First-principles data

* NbWGe2Si2 (100) (C2/m), 4.1-Å-thick slab: GGA-PBEsol E_surf 1.9 J/m^2
* MoO2 (011) (Pnma): r²SCAN E_surf 1.5 J/m^2